We ran PET-OMat-S (machine-learned potential) on Ba₂Ni₃PdP₈ [P-4m2] and found that its unit-cell volume (14 atoms) is 257.7 Å³.
When Ti₃Ni₂AgAl₁₅ [Cm] is calculated with r2SCAN, the unit cell volume (Z = 2) is 652.7 Å³.
When Sn3Ge3SeS3Te2 [Cm] is calculated with PET-OMAD-S (machine-learned potential), the unit cell volume is 588.8 Å³ and the number of formula units Z is 2.
When Sr₂MnNbO₆ [C2/m] is calculated with r2SCAN+U, the cell volume (20 atoms) is 251.0 Å³.
We ran PBEsol on Na3SbS4 [I-43m] and found that its conventional cell volume (Z = 2) is 358.1 Å³ and its volume per atom is 22.38 Å³.
We ran vdW-DF-cx on post-perovskite CaIrO₃ and found that its conventional cell volume is 223.8 Å³, its number of atoms in the cell is 20 and its volume per atom is 11.19 Å³.
When Sc₄CNO₂ [I4/mmm] is calculated with PBEsol, the unit-cell volume is 179.3 Å³, the number of atoms in the cell is 16 and the volume per atom is 11.21 Å³.
We ran r2SCAN+rVV10 on LiAl5Sb4Te2 [C2] and found that its unit-cell volume (Z = 4) is 1402 Å³.